crystal, space group, functional, result
LuZrTaO6, "Cm, no. 8", HSE06, conventional cell volume 209.9 Å³; number of atoms in the cell 18
LaZr4N4, "I4/m, no. 87", r2SCAN, unit cell volume (18 atoms) 264.4 Å³
demicheleite-(Br) (bismuth sulfobromide), -, PET-MAD-S 1.6+D3(BJ) (machine-learned potential), unit cell volume (12 atoms) 330.2 Å³
B2 MgSc, "Pm-3m, no. 221", PBEsol, volume of the conventional unit cell (2 atoms) 45.25 Å³
Pd2InAl, P4/mmm, r2SCAN, cell volume V 63.32 Å³; number of formula units Z 1; volume per atom 15.83 Å³
Pd2SiGe5P4, P1, HISS, conventional cell volume (12 atoms) 216.4 Å³
GePSe, "Pnna, no. 52", r2SCAN+rVV10, unit cell volume (24 atoms) 585.4 Å³
Li3SbSe4, "I-42m, no. 121", PBEsol, unit cell volume 395.5 Å³; number of formula units Z 2
MgZn2Te3, Imm2, optB88-vdW, unit-cell volume (Z = 2) 370.0 Å³; volume per atom 30.84 Å³
barium trisulfide, "P-421m, no. 113", r2SCAN, unit-cell volume 201.0 Å³; number of atoms in the cell 8
MnTeO3, Pnma, r2SCAN+U+rVV10, conventional cell volume (Z = 4) 258.4 Å³; volume per atom 12.92 Å³
FeRhPdNi, "Pmmm, no. 47", PBE, volume of the conventional unit cell 53.26 Å³; number of atoms in the cell 4
MgPb2HgTe4, "P2/m, no. 10", r2SCAN, cell volume (8 atoms) 248.9 Å³
K2CdSnTe4, I-42m, r2SCAN+rVV10, unit-cell volume 543.7 Å³; number of atoms in the cell 16
Zr6FeGaSn, "P-6, no. 174", PET-OMAD-S (machine-learned potential), cell volume V (9 atoms) 179.1 Å³
Na2Ti2O5, C2/m, r2SCAN, cell volume 242.6 Å³; number of formula units Z 2
AlTiTaN4, Pnma, r2SCAN, volume of the conventional unit cell 269.4 Å³; number of atoms in the cell 28; volume per atom 9.620 Å³
Mn2AlGe, "I4mm, no. 107", LDA, volume of the unit cell 102.0 Å³; number of formula units Z 2; volume per atom 12.75 Å³
Fe3CrMo2O12, P-1, r2SCAN+U, cell volume V (36 atoms) 422.3 Å³
PtAg, Pmmn, PET-OMAD-S (machine-learned potential), unit-cell volume (Z = 2) 63.05 Å³
SiGeO4, "Cmmm, no. 65", MACE-MPA-0 (machine-learned potential), volume of the unit cell 106.4 Å³; number of formula units Z 2
MnCo10B3, "Fm-3m, no. 225", r2SCAN, volume of the unit cell (112 atoms) 1116 Å³; volume per atom 9.960 Å³
Be2P2Se6, "R-3, no. 148", r2SCAN+rVV10, "unit cell volume (hexagonal axes, Z = 3) 625.8 Å³"
La2Ir3Ge, "R-3m, no. 166", r2SCAN, "unit-cell volume (hexagonal axes, Z = 3) 344.3 Å³"
Sr4Rh3O10, "I4/mmm, no. 139", r2SCAN, volume of the unit cell (34 atoms) 435.2 Å³
CoCu5, "P4/mmm, no. 123", RPBE, conventional cell volume 73.44 Å³; number of formula units Z 1
Pt2Ti3Si4, "P3m1, no. 156", HSE06, unit cell volume 147.1 Å³; number of formula units Z 1
ZrTi3Zn2N2, "Pm, no. 6", PBEsol, volume of the unit cell 107.4 Å³; number of atoms in the cell 8
Ca2MgAsSb, "Cmc21, no. 36", PBEsol, volume of the unit cell 542.6 Å³; number of atoms in the cell 20
MgZnO2, Pmc21, HSE06, conventional cell volume 94.96 Å³; number of formula units Z 2; volume per atom 11.87 Å³
stannite Cu2CdSiTe4, I-42m, sX-LDA, unit-cell volume (16 atoms) 442.6 Å³
Ga5As5H5IBr4, Cm, r2SCAN+rVV10, unit cell volume 916.4 Å³; number of atoms in the cell 40; volume per atom 22.91 Å³